crystal, symmetry, case, functional, remark, result, experiment
monoclinic GaCrS3, "C2/c, monoclinic", -, r2SCAN meta-GGA, -, distance to the next valence band of its spin 0.04 eV, -
Ce2PH2I, P-3m1, -, r2SCAN meta-GGA, -, electron density of states mass 1.7 m_e; effective density of conduction states at 300 K 5.8e+19 per cm³; distance to the next conduction band of its spin 0.18 eV; hole density of states mass 36 m_e; effective density of valence states at 300 K 5.3e+21 per cm³; distance to the next valence band of its spin 0.00 eV, -
tetragonal Mg30CdZnO32, "P4/mmm, tetragonal", absolute temperature 600 K, r2SCAN meta-GGA, -, lattice thermal conductivity 11 W/(m K); isotopically pure lattice thermal conductivity 11 W/(m K); lattice thermal conductivity in 100 nm grains 6.6 W/(m K); lattice thermal diffusivity 2.6 mm²/s; isochoric heat capacity 4.06 MJ/(m³ K); heat capacity weighted anharmonic linewidth percent of frequency 2.5, -
tetragonal PdNiIn, "P4/nmm, tetragonal", -, HSE06 hybrid DFT, -, density of states within about 0.2 eV of the Fermi level 0.374 states/eV per atom, -
tetragonal Ba2Pd4CuGa3, "P-4m2, tetragonal", -, r2SCAN meta-GGA, -, elastic constant (C11) 106 GPa; elastic constant (C12) 51.8 GPa; elastic constant (C13) 70.7 GPa; elastic constant (C33) 100 GPa; elastic constant (C44) 24.9 GPa; elastic constant (C66) 9.7 GPa, -
half-Heusler TiPtSn, -, -, r2SCAN meta-GGA, -, "rms displacement along one axis (Ti, 0 K) 4.1 pm; rms displacement along one axis (Ti, 300 K) 6.6 pm; rms displacement along one axis (Sn, 0 K) 3.3 pm; rms displacement along one axis (Sn, 300 K) 6.7 pm; rms displacement along one axis (Pt, 0 K) 2.9 pm; rms displacement along one axis (Pt, 300 K) 6.5 pm", -
orthorhombic Ti3Nb2MoB4, "Amm2, orthorhombic", -, r2SCAN meta-GGA, -, plasma frequency 3.85 eV; rms Fermi velocity 3.49 ×10⁵ m/s; resistivity times mean free path 12.2 ×10⁻¹⁶ Ω m²; lowest plasma frequency 3.36 eV; highest plasma frequency 4.58 eV; resistivity times mean free path along best axis 8.85 ×10⁻¹⁶ Ω m², -
K2NaMoF6, Fm-3m, "(210) surface, ending in half a plane of K2F2 over NaMoF4", r2SCAN+U, -, outer atoms move out from slab middle (F) -0.46 Å; outer atoms move out from slab middle (K) -0.34 Å, -
monoclinic MnCrVS4, "Cm, monoclinic", -, r2SCAN meta-GGA, -, mean on site force constant (Mn) 123 N/m; mean on site force constant (Cr) 169 N/m; mean on site force constant (V) 133 N/m; mean on site force constant (S) 139 N/m, -
MgMoO4, I41/amd, electrons, r2SCAN with spin–orbit coupling, -, highest power factor over relaxation time (300 K) 8.9 ×10¹⁰ W/(m K² s); highest power factor over relaxation time (600 K) 23 ×10¹⁰ W/(m K² s); highest power factor over relaxation time (900 K) 30 ×10¹⁰ W/(m K² s), -
Ca3Ga2As4, Pnnm, holes, r2SCAN with spin–orbit coupling, "The undoped crystal's own electrons and holes change the coefficient by 10 μV/K or more up to 10¹⁸ per cm³ at 600 K and up to 10¹⁹ at 900 K, and the second set's often at heavier doping and lower temperature too. Those values, of which some even have their sign reversed, hang on the gap, and on giving electrons and holes the same relaxation time. r2SCAN usually makes a gap too narrow. HSE06 gives these bands a gap of 0.77 eV", highest power factor over relaxation time (300 K) 3.6 ×10¹⁰ W/(m K² s); highest power factor over relaxation time (600 K) 11 ×10¹⁰ W/(m K² s); highest power factor over relaxation time (900 K) 22 ×10¹⁰ W/(m K² s), -
I-42d AgGaTe2(110) on I-42d CuAlTe2(110), -, -, HSE06 hybrid DFT, not checked against measurements, valence offset (film less substrate) 0.04 eV; conduction offset (film less substrate) -1.00 eV, -
melt-quenched amorphous 92SiO2-8SrO (mol%), -, -, r2SCAN+rVV10, a learned potential made the glass, Cahill-Pohl minimum thermal conductivity at 300 K 0.98 W/(m K); Cahill-Pohl minimum thermal conductivity at high temperature 1.1 W/(m K); longitudinal speed of sound 5.62 km/s; transverse speed of sound 3.32 km/s, -
NaGaTe2, I4/mcm, -, r2SCANh, -, formation energy -0.8 eV/atom, -
tetragonal Zn2GaPN4, "I-4, tetragonal", native N interstitial, r2SCAN with HSE06 band edges, -, unpaired electrons (charge +2) 1; unpaired electrons (charge +1) 2; unpaired electrons (charge 0) 1; unpaired electrons (charge -1) 0.00, -
orthorhombic BaNb8O14 (110) surface, "Pbam, orthorhombic", "Nb termination above 2 O, from the bulk band edges", r2SCAN meta-GGA, -, surface ionization energy 4.6 eV, -
"P63/mcm Zr5Al3C(0001) on I222 Ag2BaSnS4(010), fit 2", -, -, r2SCAN+rVV10, this method failed a lab check: work of separation, work of separation 2.34 J/m², -
orthorhombic Sm2BiSbO7, "C2221, orthorhombic", -, HSE06 hybrid DFT, 4f levels left out, computed band gap 3.6 eV, -
monoclinic PdSO3, "P21/m, monoclinic", -, r2SCAN+rVV10, -, energy above hull 53 meV/atom; cohesive energy 4.20 eV/atom; density 4.44 g/cm³, -
hexagonal Nb5N6, "P63/mcm, hexagonal", -, r2SCAN meta-GGA, -, compliances at 0 K (S11 + S12) 1.70 1/TPa; compliances at 0 K (S13) -0.50 1/TPa; compliances at 0 K (S33) 2.16 1/TPa, -
tetragonal Ag2InAlSe4, "I-4, tetragonal", substitutional Sn on the In site, r2SCAN+rVV10 with HSE06 band edges, -, zero phonon line (hole capture at charge 0) 1.30 eV; relaxation energy (hole capture at charge 0) 0.32 eV; mean phonon energy (hole capture at charge 0) 25 meV; lower bound on the Huang Rhys factor (hole capture at charge 0) 12.9; classical barrier to nonradiative capture (hole capture at charge 0) 0.75 eV; emission peak if radiative (hole capture at charge 0) 0.98 eV, -
ε-Co, "P4132, cubic", -, r2SCAN meta-GGA, -, log moment slope with log volume 0.49; hydrostatic bulk modulus 215 GPa, "Co (P63/mmc): bulk modulus = 187 GPa (polycrystal, 298 K)"
Ir2Rh3Pt2, C2/m, -, vdW-DF2, -, computed band gap 0.0 eV, -
tetragonal Ba2VP4, "I-42d, tetragonal", -, r2SCAN meta-GGA, -, shear modulus 16 GPa; Young's modulus 42 GPa, -